Simulation summary

InNbHfC (P-6m2) | r²SCAN | conventional cell volume: 132.4 Å³ | number of formula units Z: 2
In3CrTe5 (P3m1) | r²SCAN+rVV10 | volume of the conventional unit cell (Z = 1): 297.5 Å³ | volume per atom: 33.06 Å³
FeGa3 (iron trigallide) (P42/mnm) | HSE06+D3 | unit cell volume: 237.8 Å³ | number of atoms in the cell: 16
SnBaSb2S6 (C2/c) | r²SCAN | cell volume (Z = 4): 1236 Å³
AlKSe2O8 (C2/m) | SevenNet-0 (machine-learned potential) | unit cell volume: 364.4 Å³ | number of atoms in the cell: 24 | volume per atom: 15.19 Å³
In2CuLiS4 (I-4) | PET-OMAD-S (machine-learned potential) | unit cell volume (Z = 2): 343.5 Å³
mackinawite (iron monosulfide) (P4/nmm) | r²SCAN+rVV10 | volume of the conventional unit cell: 62.99 Å³ | number of formula units Z: 2 | volume per atom: 15.75 Å³
alpha-SnWO4 | GGA-PBEsol | conventional cell volume (24 atoms): 326.4 Å³ | volume per atom: 13.60 Å³